Calculated properties

AgMn2InTe4 (I-42m) was studied in r2SCAN+rVV10, where its total magnetic moment equals 0.00 μB per formula unit.